Computed values

tetragonal Sc<sub>4</sub>RuRh (space group P4/mmm, no. 123)
functional: r²SCAN
ħω of the lowest plasmon: 12.58 eV
plasmonic figure of merit −ε′/ε″ at 633 nm: 0.04
solar absorptance at zero transmittance: 47 %
visible light transmittance of a 10 nm film: 36 %